Computed values

Q: What does r²SCAN+U+rVV10 give for CsVI3 [P63/mmc]?
A: The shear modulus is 6.5 GPa, the Young's modulus is 17.2 GPa, the Poisson ratio is 0.33, the density is 4.87 g/cm³, the hydrostatic bulk modulus is 16.4 GPa and the universal anisotropy index is 3.7.

Task: estimate the r2SCAN result for KMn2Cu2AsSe2 [P4mm, #99].
Answer: shear modulus 13 GPa and Young's modulus 35 GPa

Q: What does r2SCAN give for La2ScAu4Al3 [P-4m2]?
A: The shear modulus is 28.7 GPa, the Young's modulus is 78.0 GPa, the Poisson ratio is 0.36, the density is 9.11 g/cm³, the hydrostatic bulk modulus is 93.7 GPa and the universal anisotropy index is 0.34.

Q: What does r2SCAN give for Nb6NiRh [Pm-3]?
A: The shear modulus is 87 GPa and the Young's modulus is 228 GPa.

Q: What does r²SCAN+rVV10 give for La4N2S3 [C2/m]?
A: The shear modulus is 31.3 GPa, the Young's modulus is 80.2 GPa, the Poisson ratio is 0.28, the density is 5.04 g/cm³, the hydrostatic bulk modulus is 51.8 GPa and the universal anisotropy index is 2.0.

Q: What does r2SCAN give for YTh3As4 [Pm-3m, #221]?
A: The shear modulus is 54 GPa and the Young's modulus is 137 GPa.

Task: estimate the r2SCAN result for HfZr3C2S2 [P3m1, #156].
Answer: shear modulus 123 GPa, Young's modulus 300 GPa, Poisson ratio 0.21, density 7.31 g/cm³, hydrostatic bulk modulus 175 GPa and universal anisotropy index 0.08

Task: estimate the r²SCAN+U result for Mn2Si4O11 [P-1].
Answer: shear modulus 51.5 GPa, Young's modulus 129 GPa, Poisson ratio 0.25, density 3.37 g/cm³, hydrostatic bulk modulus 80.5 GPa and universal anisotropy index 1.2